First-principles data

1. NaBiB₂O₅ (C2): r2SCAN energy separation between the two highest valence bands 0.08 eV
2. fergusonite lutetium niobate (C2/c): r2SCAN energy separation between the two highest valence bands 0.10 eV
3. PtC6N4H12Cl2 (P-1): r2SCAN+rVV10 energy separation between the two highest valence bands 0.04 eV
4. SrCaPdO₃ (C2/m): r2SCAN energy separation between the two highest valence bands 0.07 eV
5. YBeF₅ (C2/c): r2SCAN energy separation between the two highest valence bands 0.00 eV
6. K₂HfGe₂O₇ (C2/c): r2SCAN energy separation between the two highest valence bands 0.00 eV
7. orthorhombic zinc monoantimonide: r2SCAN energy separation between the two highest valence bands 0.00 eV
8. BiSbOS₂ (P4/nmm): r2SCAN+rVV10 energy separation between the two highest valence bands 0.00 eV
9. TlSr2IO6 (R3): r2SCAN energy separation between the two highest valence bands 0.54 eV
10. KGaGe₂F₈ (P1̄): r2SCAN+rVV10 energy separation between the two highest valence bands 0.85 eV
11. SrCaHfSnO₆ (F4̄3m): r2SCAN energy separation between the two highest valence bands 0.00 eV
12. C₂₄H₂₀N₂O₆ (P1̄): r2SCAN+rVV10 energy separation between the two highest valence bands 0.03 eV
13. Rb₂NaGeBr₅ (Cmc2₁): r2SCAN+rVV10 energy separation between the two highest valence bands 0.30 eV
14. In2O3 (Pbca): r2SCAN energy separation between the two highest valence bands 0.00 eV
15. Bi₂Se₂S (R3m): r2SCAN+rVV10 energy separation between the two highest valence bands 0.47 eV
16. CaBiCuSe₃ (P2₁/m): r2SCAN+rVV10 energy separation between the two highest valence bands 0.29 eV
17. MgHfN₂ (R3̄m): r2SCAN energy separation between the two highest valence bands 0.00 eV
18. C₁₀H₁₅N₉Zn (P1̄): r2SCAN+rVV10 energy separation between the two highest valence bands 0.00 eV
19. Pb₂CdUS₆ (R3): r2SCAN+rVV10 energy separation between the two highest valence bands 0.14 eV
20. Na₃PaNb₂N₆ (C2/m): r2SCAN energy separation between the two highest valence bands 0.24 eV
21. InAl3As4 (P-43m): r2SCAN energy separation between the two highest valence bands 0.00 eV
22. BaSrMgAsP (Cmc2₁): r2SCAN+rVV10 energy separation between the two highest valence bands 0.18 eV
23. Cs₂Sr(TeO₃)₂ (R3̄m): r2SCAN energy separation between the two highest valence bands 0.06 eV
24. Ba₃(BO₃)P (P6₃/mmc): r2SCAN energy separation between the two highest valence bands 0.32 eV
25. sinoite (disilicon dinitride oxide): r2SCAN energy separation between the two highest valence bands 0.37 eV
26. KCuZrS₃ (Cmcm): r2SCAN energy separation between the two highest valence bands 0.28 eV
27. C8H10N8O2 (P21/c): r2SCAN+rVV10 energy separation between the two highest valence bands 0.00 eV
28. V₂WO₈ (Cm): r2SCAN energy separation between the two highest valence bands 0.01 eV
29. CsRbGeOS₂ (C2/m): r2SCAN+rVV10 energy separation between the two highest valence bands 0.01 eV
30. Na₄Pm₃ErS₈ (R3̄m): r2SCAN energy separation between the two highest valence bands 0.00 eV
31. CdSbAsO6 (P-31c): r2SCAN energy separation between the two highest valence bands 0.00 eV
32. RaSr₂In₆O₁₂ (P6̄): r2SCAN energy separation between the two highest valence bands 0.00 eV